Calculated properties

r2SCAN+rVV10 predicts that GaTlK2I4 in P2/m has an electron mass (along b) of 0.34 m_e, an electron mass (along c) of 0.36 m_e and an electron mass (normal to the bc plane) of 1.6 m_e.
r2SCAN+rVV10 predicts that SnTlCsSe2 in C2/m has an electron mass (along b) of 0.18 m_e, an electron mass (at 8° from c) of 0.35 m_e and an electron mass (at 8° from the normal to the bc plane) of 1.7 m_e.
r2SCAN+rVV10 gives Ba2SrNpS6 in P21/c an electron mass (along b) of 1.7 m_e and an electron mass (at 21° from the normal to the bc plane) of 5.5 m_e.
r2SCAN+U+rVV10 predicts that MnCdTl2Br6 in R-3 has an electron mass (in the ab plane) of 0.58 m_e and an electron mass (along c) of 0.41 m_e.
r2SCAN meta-GGA predicts that V2NaKO6 in C2/c has an electron mass (at 6° from the normal to the ab plane) of 8.5 m_e, an electron mass (along b) of 17 m_e and an electron mass (at 6° from a) of 38 m_e.
r2SCAN meta-GGA gives CrCeS3 in Pnma an electron mass (along b) of 0.34 m_e, an electron mass (along a) of 0.84 m_e and an electron mass (along c) of 1.0 m_e.
r2SCAN+rVV10 gives TiTl2I4Cl2 in C2/m an electron mass (along b) of 0.92 m_e, an electron mass (at 17° from [101]) of 1.5 m_e and an electron mass (at 20° from [10−1]) of 4.3 m_e.
r2SCAN+rVV10 gives Ge2O3 in R-3 an electron mass (in the ab plane) of 1.0 m_e and an electron mass (along c) of 1.9 m_e.
r2SCAN+rVV10 predicts that C8H32Mg2N2O24 in P-1 has an electron mass (at 2° from a) of 23 m_e.
r2SCAN meta-GGA predicts that LuSeO3Cl in Pnma has an electron mass (along b) of 1.8 m_e, an electron mass (along a) of 8.3 m_e and an electron mass (along c) of 10 m_e.
r2SCAN+U gives WRhCr2O8 in Cmmm an electron mass (along a) of 1.4 m_e, an electron mass (along c) of 6.5 m_e and an electron mass (along b) of 27 m_e.
r2SCAN meta-GGA predicts that Cs2HgN2O6 in C2/m has an electron mass (along b) of 1.3 m_e, an electron mass (at 6° from c) of 2.0 m_e and an electron mass (at 6° from the normal to the bc plane) of 2.5 m_e.
r2SCAN+rVV10 predicts that Cs3CeAc2Te6 in C2/m has an electron mass (along a) of 22 m_e and an electron mass (along b) of 22 m_e.
r2SCAN+rVV10 gives Ca3CdCl8 in R-3m an electron mass (in the ab plane) of 0.46 m_e and an electron mass (along c) of 0.75 m_e.
r2SCAN meta-GGA gives Sn2Si2O7 in P-1 an electron mass (at 31° from [1−1−1]) of 1.2 m_e, an electron mass (at 13° from [111]) of 2.0 m_e and an electron mass (at 23° from the normal to the ac plane) of 6.0 m_e.
r2SCAN meta-GGA gives MgLi6O4 in P4_2/nmc an electron mass (in the ab plane) of 0.68 m_e and an electron mass (along c) of 0.64 m_e.